When Pd4CuIn (space group C2/m) is calculated with r2SCAN, the G is 37 GPa and the Young's modulus is 103 GPa.
When ZnFe3S4 (space group P-43m) is calculated with MACE-MPA-0 (machine-learned potential) (remark: not the ground state), the bulk modulus K is 38 GPa.
We ran r2SCAN on orthorhombic ordered Hf₀.₂₅Zr₀.₇₅ (space group Imm2) and found that its bare Drude plasma energy is 3.95 eV, its energy of the lowest plasmon mode is 8.09 eV, its localised surface plasmon Q factor (−ε_1/ε_2) for 633 nm light is 0.10, its solar absorptivity of the opaque material is 38 %, its visible light transmittance of a 10 nm film is 15 % and its spectral width of the hyperbolic regime is 0.00 eV.
When the hexagonal tantalum diboride (101̄1)/α-Cr₂O₃ (0001) interface is calculated with r²SCAN+rVV10 (remark: this method failed a lab check: work of separation), the interface separation energy is 1.32 J/m^2.
When low-temperature LaIr₂Si₂ is calculated with r²SCAN+rVV10, the G is 112 GPa and the Young's modulus is 273 GPa.
We ran r2SCAN on tetragonal Mg₂Co₅GeB₂ (space group P4/mbm) and found that its Mg-site V_zz is 0.82 ×10²¹ V/m², its asymmetry parameter of the electric field gradient at Mg is 0.36, its abs(C_Q) for Mg is 3.94 MHz, its highest nuclear quadrupole resonance frequency of magnesium is 1.15 MHz, its Ge-site V_zz is 8.13 ×10²¹ V/m² and its asymmetry parameter of the electric field gradient at Ge is 0.00.
When monoclinic Ta₂MoS₆ (space group Cm) is calculated with r²SCAN+rVV10, the layer exfoliation energy is 23.5 meV Å⁻² and the exfoliation energy without dispersion correction is 4.8 meV Å⁻².
We ran r2SCAN on Hf5ZnSb3 (space group P63/mcm) and found that its Hf c-axis RMS displacement at 298 K is 0.068 angstrom, its rms thermal displacement of Hf atoms normal to the c axis at 298 K is 0.071 angstrom, its Zn c-axis RMS displacement at 298 K is 0.083 angstrom, its rms thermal displacement of Zn atoms normal to the c axis at 298 K is 0.072 angstrom, its Sb c-axis RMS displacement at 298 K is 0.073 angstrom and its rms thermal displacement of Sb atoms normal to the c axis at 298 K is 0.068 angstrom.
When orthorhombic MnB₂ (space group Pmmn) is calculated with r2SCAN, the abs(C_Q) for B is 0.584 MHz and the highest nuclear quadrupole resonance frequency of boron is 0.294 MHz.
We ran HSE06+D3 on orthorhombic LuScTe₂BrCl (space group Pmm2) and found that its calculated energy gap is 1.35 eV.
When Hf2PdSi2 (space group C2/m) is calculated with MACE-MPA-0 (machine-learned potential) (remark: without LO-TO splitting), the highest Γ-point phonon frequency is 422 1/cm.
We ran r2SCAN on CaNi2Sn (space group Pmma) and found that its atomic volume is 18.2 Å3/atom.
We ran r2SCAN on La8Si5ON14 (space group P-1) and found that its atomic volume is 14.6 Å3/atom.
When rhombohedral CdIn₆Br₈ (space group R3̄) is calculated with r²SCAN+rVV10, the valence-band separation E_v1 − E_v2 is 0.05 eV.
When cubic Ca₆Tl₂O (space group Fm3̄m) is calculated with PBEsol, the near-Fermi-level density of states (DOS, window half-width ≈ 0.2 eV) is 1.065 states/eV per atom, the elastic stiffness constant C11 is 30.67 GPa, the elastic stiffness constant C12 is 39.57 GPa and the elastic stiffness constant C44 is 33.12 GPa.
We ran r2SCAN on trigonal Ta₂W₄Mo₃ (space group P3m1) and found that its magnetic moment is 0.00 Bohr magnetons per atom.
We ran r²SCAN with HSE06 band edges on a substitutional Ru impurity at the Zr site in m-ZrO₂ (at the allowed chemical potentials that minimize its formation energy) (remark: further charges may be stable) and found that its defect formation energy of the -1 charge state for E_F at the valence band edge is 4.46 eV, its defect formation energy of the -2 charge state for E_F at the valence band edge is 8.40 eV and its defect formation energy of the -3 charge state for E_F at the valence band edge is 13.28 eV.
When the (102) monoclinic Hf₃Zr₂Si₄ surface (space group P2₁/c) is calculated with r2SCAN, the surface energy γ is 2.05 J/m^2.
We ran r²SCAN+rVV10 on SrCuBiSb (space group P4/nmm) and found that its Sr-site V_zz is 0.52 ×10²¹ V/m², its asymmetry parameter of the electric field gradient at Sr is 0.00, its abs(C_Q) for Sr is 3.82 MHz, its highest nuclear quadrupole resonance frequency of strontium is 0.637 MHz, its Cu-site V_zz is -0.40 ×10²¹ V/m² and its asymmetry parameter of the electric field gradient at Cu is 0.00.
When monoclinic RbTl₂WCl₈ (space group P2/m) is calculated with HSE06, the calculated energy gap is 1.29 eV.
When monoclinic Ba₁₂Rh₅Ag (space group C2/m) is calculated with r²SCAN+rVV10, the Ba 5p PDOS per atom integrated over occupied states is 6.0, the occupied Ba 5p band center relative to the Fermi level is -13.78 eV, the Rh 4d PDOS per atom integrated over occupied states is 9.1, the occupied Rh 4d band center relative to the Fermi level is -1.53 eV, the Ag 4d PDOS per atom integrated over occupied states is 9.9 and the occupied Ag 4d band center relative to the Fermi level is -5.11 eV.
We ran r2SCAN on monoclinic Na₄AgTeO₆ (space group C2/c) and found that its average partial charge on sodium by Bader partitioning is 0.87 e, its average partial charge on silver by Bader partitioning is 0.89 e, its average partial charge on tellurium by Bader partitioning is 3.31 e and its average partial charge on oxygen by Bader partitioning is -1.28 e.
When W4MoCr (space group P4/mmm) is calculated with r2SCAN, the ρλ figure of merit along the worst transport axis is 8.88 ×10⁻¹⁶ Ω m².
When monoclinic SrNb₂O₆ (for T = 600 K) is calculated with r2SCAN, the κ_L is 2.4 W/mK, the phonon thermal conductivity of the isotopically pure crystal is 2.4 W/mK, the κ_L at 100 nm grain size is 2.2 W/mK, the lattice thermal diffusivity α_L is 0.85 mm²/s, the isochoric volumetric heat capacity is 2.89 MJ/(m³ K) and the heat-capacity-weighted anharmonic linewidth (% of frequency) is 5.0.
When monoclinic CsH₂Br₃ (space group C2/c) is calculated with r²SCAN+rVV10, the conduction-band effective mass is 0.38 m_0.
When KLaS2 (space group R-3m) (-1.5% uniaxial strain along [1-100]) is calculated with HSE06, the frequency of the lowest Γ-point optical mode (negative values denote imaginary frequencies) is 90.80 1/cm.
When rhombohedral YBiCl₆ (space group R3) (gap: HSE06, wavelength: 193, period: 100, width: 30, height: 150) is calculated with Meep, on PBEsol with the gap of HSE06, the ER of the wire-grid polarizer (WGP) at 193 nm is 56.4 dB and the WGP transmittance at 193 nm is 28 %.
When tetragonal Y₄Ir₃Pd (space group P4/mmm) is calculated with r2SCAN, the bare plasma frequency ω_pl is 4.84 eV, the r.m.s. Fermi speed is 6.42 ×10⁵ m/s, the figure of merit ρ_0λ is 15.2 ×10⁻¹⁶ Ω m², the ħω_p,min is 4.62 eV, the largest principal plasma frequency is 5.26 eV and the product of bulk resistivity and mean free path (ρ_0λ) along the optimal axis is 12.4 ×10⁻¹⁶ Ω m².
When orthorhombic SnAs₂ (space group Pbam) is calculated with r²SCAN+rVV10, the Sn 5s PDOS per atom integrated over occupied states is 1.4, the tin 5s band centre (filled states only, valence band top at zero) is -7.67 eV, the Sn 5p PDOS per atom integrated over occupied states is 2.3, the As 4s PDOS per atom integrated over occupied states is 1.7, the arsenic 4s band centre (filled states only, valence band top at zero) is -10.39 eV and the As 4p PDOS per atom integrated over occupied states is 3.4.
When triclinic C₉H₉N₃O₆RbS₂V (space group P1̄) is calculated with r²SCAN+rVV10, the bulk/shear modulus ratio is 2.99, the compressional wave velocity is 3.45 km/s, the v_t is 1.66 km/s, the Debye sound velocity v_D is 1.87 km/s, the Θ_D is 245 K and the κ_min is 0.74 W/mK.
When a copper/O-terminated diamond (110) Schottky junction is calculated with r2SCAN, the interface energy E_int is 2.10 J/m^2.
We ran r2SCAN on orthorhombic MgTi₃Zn₄ (space group Pmmm) (remark: metallic, and in good metals electrons carry most of the heat) and found that its bulk/shear modulus ratio is 2.25, its compressional wave velocity is 5.34 km/s, its v_t is 2.82 km/s, its Debye sound velocity v_D is 3.15 km/s, its Θ_D is 375 K and its κ_min is 0.98 W/mK.